r²SCAN run on KLaHf2O6 (P4/mmm, No. 123) finished: heat of formation = -3.6 eV per atom
PET-OMat-S (machine-learned potential) run on CsHg2 (Imma, No. 74) (remark: doubtful: it relaxed to a cell whose proportions differ from the given one's by over 8%) finished: heat of formation = -0.3 eV per atom
revTPSS run on Ta3GaC2 (P63/mmc) (remark: doubtful: it includes the strain energy of another functional's geometry) finished: heat of formation = -0.7 eV per atom
r²SCAN run on Heusler Cu2HfAl finished: heat of formation = -0.4 eV per atom
r²SCAN run on I2O5 (P2_1/c, No. 14) finished: heat of formation = -0.2 eV per atom; vs measured: formation enthalpy = -158.1 kJ/mol, or -0.2341 eV/atom (298 K)
r²SCAN run on ZrPtPdIn (F-43m, No. 216) finished: heat of formation = -0.9 eV per atom
PET-MAD-S 1.6 (machine-learned potential) run on ordered SnS0.25Se0.25Te0.5 (R-3m, No. 166) finished: heat of formation = -0.3 eV per atom
PBEsol run on Cu3AgZn2Zr2Se8 (C2, No. 5) finished: heat of formation = -0.6 eV per atom